Compound  Symmetry  Functional  Result
Cu2AuGaS4  I-42m  r2SCAN  energy above the convex hull 94 meV/atom; cohesive energy per atom 3.61 eV/atom; density of states at the Fermi energy 0.75 per eV per atom; bare electronic specific heat coefficient γ 14.08 mJ/(mol K²); mass per unit volume 5.67 g cm⁻³; formation energy with SOC -0.379 eV/atom
Ba7IrAu3  Cm  r2SCAN  energy above the convex hull 59 meV/atom; cohesive energy per atom 3.35 eV/atom; density of states at the Fermi energy 0.60 per eV per atom; bare electronic specific heat coefficient γ 15.4 mJ/(mol K²); mass per unit volume 6.56 g cm⁻³; formation energy with SOC -0.461 eV/atom
Ca3AgIn  Cmcm  r2SCAN  energy above the convex hull 60 meV/atom; cohesive energy per atom 2.65 eV/atom; density of states at the Fermi energy 0.66 per eV per atom; bare electronic specific heat coefficient γ 7.80 mJ/(mol K²); mass per unit volume 3.79 g cm⁻³
Y2Fe2Ga2C  C2/m  r2SCAN  energy above the convex hull 21 meV/atom; cohesive energy per atom 4.87 eV/atom; density of states at the Fermi energy 0.56 per eV per atom; bare electronic specific heat coefficient γ 9.24 mJ/(mol K²); mass per unit volume 6.21 g cm⁻³
Hf2SiP3  P-4m2  r2SCAN  energy above the convex hull 85 meV/atom; cohesive energy per atom 5.52 eV/atom; density of states at the Fermi energy 0.25 per eV per atom; bare electronic specific heat coefficient γ 3.48 mJ/(mol K²); mass per unit volume 8.07 g cm⁻³; formation energy with SOC -0.931 eV/atom
TaCoRhIr  Pmmm  r2SCAN  energy above the convex hull 3 meV/atom; cohesive energy per atom 6.82 eV/atom; density of states at the Fermi energy 0.45 per eV per atom; bare electronic specific heat coefficient γ 4.24 mJ/(mol K²); mass per unit volume 15.89 g cm⁻³; formation energy with SOC -0.509 eV/atom
Y3Zn4Sn2  C2/m  r2SCAN  energy above the convex hull 19 meV/atom; cohesive energy per atom 3.35 eV/atom; density of states at the Fermi energy 0.34 per eV per atom; bare electronic specific heat coefficient γ 7.29 mJ/(mol K²); mass per unit volume 6.42 g cm⁻³; formation energy with SOC -0.597 eV/atom
LaMg10Zn2  Fmmm  r2SCAN  energy above the convex hull 7 meV/atom; cohesive energy per atom 1.96 eV/atom; density of states at the Fermi energy 0.34 per eV per atom; bare electronic specific heat coefficient γ 10.5 mJ/(mol K²); mass per unit volume 2.95 g cm⁻³